| Crystal | Symmetry | Functional | Remark | Calculated band gap [eV] |
|---|---|---|---|---|
| Pb₂Mn₂S₃Te | #6 | HISS | not the ground state | 2.1 |
| FeSiO₃ | #51 | r2SCAN | - | 0.5 |
| TlSnVI₆ | #149 | HSE06 | - | 0.6 |
| ScZrZnAl | #99 | r2SCAN | - | 0.0 |